DFT results

Task: estimate the DFT-r2SCAN result for Y<sub>2</sub>Pd<sub>2</sub>Pb (P4/mbm).
Answer: energy above hull 0.0 meV/atom, cohesive energy 4.75 eV/atom, states at Fermi level 0.51 per eV per atom, unenhanced Sommerfeld coefficient 6.00 mJ/(mol K²), density 8.85 g/cm³ and formation energy with spin-orbit coupling -0.892 eV/atom

Task: estimate the DFT-r2SCAN result for YMgIn (P6<sub>3</sub>/mmc).
Answer: energy above hull 37 meV/atom, cohesive energy 3.23 eV/atom, states at Fermi level 0.54 per eV per atom, unenhanced Sommerfeld coefficient 3.84 mJ/(mol K²) and density 5.02 g/cm³